First-principles data

1. Rb2CeYSe4 (space group P2/m): r2SCAN+rVV10 principal component of the electric field gradient at the yttrium site 1.63 ×10²¹ V/m², EFG asymmetry parameter η at the Y site 0.03
2. AgCu2Pd2Y (space group #44): DFT-r2SCAN principal component of the electric field gradient at the yttrium site -2.49 ×10²¹ V/m², EFG asymmetry parameter η at the Y site 0.92, principal component of the electric field gradient at the palladium site -11.3 ×10²¹ V/m², EFG asymmetry parameter η at the Pd site 0.02, magnitude of the Pd quadrupole coupling constant 181 MHz, highest NQR transition frequency for Pd 54.2 MHz
3. Y2Ta3Si4 (space group P21/c): DFT-r2SCAN principal component of the electric field gradient at the yttrium site -3.23 ×10²¹ V/m², EFG asymmetry parameter η at the Y site 0.91
4. Zn2PdRh (space group #123): DFT-r2SCAN principal component of the electric field gradient at the rhodium site -1.64 ×10²¹ V/m², EFG asymmetry parameter η at the Rh site 0.00, principal component of the electric field gradient at the palladium site 2.50 ×10²¹ V/m², EFG asymmetry parameter η at the Pd site 0.00, magnitude of the Pd quadrupole coupling constant 39.9 MHz, highest NQR transition frequency for Pd 12.0 MHz